Calculated properties

Within spin-polarised G₀W₀@HSE06 (with PBE+U's spin-orbit coupling added), InCrO3 [R3c] (start: HSE06) is found to have a fundamental gap from one-shot GW on top of HSE06 including spin–orbit effects of 3.81 eV, a CBM spin splitting (G0W0+SOC, HSE06 starting point) of 0.08 eV and a separation between the CBM and the lowest empty d state in spin-orbit-corrected one-shot GW starting from HSE06 of 0.90 eV.

Within spin-polarised G₀W₀@HSE06 (with PBEsol+U's spin-orbit coupling added), AgCoF3 [Pm-3m] (start: HSE06) is found to have a fundamental gap from one-shot GW on top of HSE06 including spin–orbit effects of 3.61 eV and a CBM spin splitting (G0W0+SOC, HSE06 starting point) of 0.00 eV.

Within spin-polarised G₀W₀@HSE06 (with PBE+U's spin-orbit coupling added), Co3F8 [C2/m] (start: HSE06) is found to have a fundamental gap from one-shot GW on top of HSE06 including spin–orbit effects of 3.71 eV, a CBM spin splitting (G0W0+SOC, HSE06 starting point) of 3.46 eV and a separation between the CBM and the lowest empty d state in spin-orbit-corrected one-shot GW starting from HSE06 of 0.00 eV.

Within spin-polarised G₀W₀@HSE06 (with PBE+U's spin-orbit coupling added), rutile iron(II) fluoride (start: HSE06) is found to have a fundamental gap from one-shot GW on top of HSE06 including spin–orbit effects of 5.45 eV, a CBM spin splitting (G0W0+SOC, HSE06 starting point) of 0.00 eV and a separation between the CBM and the lowest empty d state in spin-orbit-corrected one-shot GW starting from HSE06 of 1.73 eV.